## Li2AgIrCl8 (P-1)
DFT (r2SCAN) results
unit cell volume (12 atoms): 275.2 Å³

## LiH (Fm-3m)
DFT (r2SCAN) results
cell volume: 64.24 Å³
number of formula units Z: 4

## BeCu2PbTe4 (Ama2)
SevenNet-0 (machine-learned potential) results
volume of the unit cell (32 atoms): 922.8 Å³

## MoGeSi (Cmmm)
hybrid DFT (HSE06) results
volume of the unit cell: 168.4 Å³
number of atoms in the cell: 12
volume per atom: 14.04 Å³

## Mn2Cu3Ge (P63/mmc)
DFT (r2SCAN) results
unit-cell volume: 160.9 Å³
number of formula units Z: 2

## K2Li3FeO4 (P2_1/c)
r2SCAN+U results
cell volume: 496.0 Å³
number of atoms in the cell: 40
volume per atom: 12.40 Å³

## cubic Laves phase GdIr2
DFT (r2SCAN) results
unit cell volume: 433.0 Å³
number of formula units Z: 8

## TiPN3 (Amm2)
DFT (LDA) results
unit-cell volume (Z = 2): 126.0 Å³

## Mg8N4HF3 (R-3m)
hybrid DFT (HSE06) results
unit-cell volume (hexagonal axes): 528.8 Å³
number of atoms in the cell: 48

## CdHgSSe (Pmm2)
Stillinger-Weber (force field) results
cell volume: 105.6 Å³
number of atoms in the cell: 4

## Nb2Ru3Cd (P-3m1)
DFT (r2SCAN) results
unit cell volume (Z = 1): 94.74 Å³
volume per atom: 15.79 Å³

## Hf5Sn3 (P6_3/mcm)
vdW-DF-cx results
cell volume V (Z = 2): 341.6 Å³

## BaAlBO4 (Cm)
DFT (r2SCAN) results
unit cell volume (14 atoms): 189.7 Å³

## CaC2-type lutetium dicarbide
DFT-PBEsol results
conventional cell volume: 73.85 Å³
number of atoms in the cell: 6
volume per atom: 12.31 Å³

## Mg4As2S (P4/mmm)
MACE-MPA-0 (machine-learned potential) results
cell volume (7 atoms): 155.6 Å³

## Lu2ScGaO6 (P2_1/c)
DFT (r2SCAN) results
volume of the unit cell (20 atoms): 225.4 Å³
volume per atom: 11.27 Å³